DFT results

K3Ca4F12 (Im-3) by r²SCAN => abs(CQ) for Ca 2.09 MHz, highest ν_NQR(Ca) 0.448 MHz, main component Vzz of the EFG tensor at F -0.99 ×10²¹ V/m², F quadrupolar asymmetry parameter ηQ 0.28
orthorhombic Sc1 Zn6 Zr1 (No. 38) by r²SCAN => abs(CQ) for Zr 22.5 MHz, highest ν_NQR(Zr) 6.75 MHz
rhombohedral Nb3 Sb2 Ti3 (No. 155) by r²SCAN => abs(CQ) for Nb 41.6 MHz, highest ν_NQR(Nb) 6.91 MHz, main component Vzz of the EFG tensor at Sb 0.49 ×10²¹ V/m², Sb quadrupolar asymmetry parameter ηQ 0.00, abs(CQ) for Sb 6.49 MHz, highest ν_NQR(Sb) 1.95 MHz
triclinic Br1 Cl4 Ta1 (No. 2) by r2SCAN+rVV10 => abs(CQ) for Br 217 MHz, highest ν_NQR(Br) 110 MHz
Nb2NiSi2 (Immm) by r²SCAN => abs(CQ) for Ni 14.2 MHz, highest ν_NQR(Ni) 7.23 MHz, main component Vzz of the EFG tensor at Si 3.21 ×10²¹ V/m², Si quadrupolar asymmetry parameter ηQ 0.11
monoclinic Co2 Hf6 N1 (No. 14) by r²SCAN => abs(CQ) for N 0.506 MHz, highest ν_NQR(N) 0.446 MHz
monoclinic Nb1 S5 V1 (No. 11) by r2SCAN+rVV10 => abs(CQ) for V 1.88 MHz, highest ν_NQR(V) 0.394 MHz
trigonal Ce1 Co1 H8 Li2 (No. 164) by r²SCAN => abs(CQ) for Co 21.7 MHz, highest ν_NQR(Co) 4.65 MHz
monoclinic As4 Sc1 Sr2 Zr1 (No. 10) by r2SCAN+rVV10 => abs(CQ) for Zr 5.23 MHz, highest ν_NQR(Zr) 1.44 MHz
orthorhombic calcium manganite (No. 74) by r2SCAN+U => abs(CQ) for Mn 2.51 MHz, highest ν_NQR(Mn) 0.714 MHz
CsPdRu2O8 (C2/m) by r²SCAN => abs(CQ) for Ru 63.0 MHz, highest ν_NQR(Ru) 17.7 MHz
orthorhombic Cu1 La1 Pd2 (No. 62) by r²SCAN => abs(CQ) for Pd 153 MHz, highest ν_NQR(Pd) 40.6 MHz, main component Vzz of the EFG tensor at Cu 7.11 ×10²¹ V/m², Cu quadrupolar asymmetry parameter ηQ 0.41, abs(CQ) for Cu 37.8 MHz, highest ν_NQR(Cu) 19.4 MHz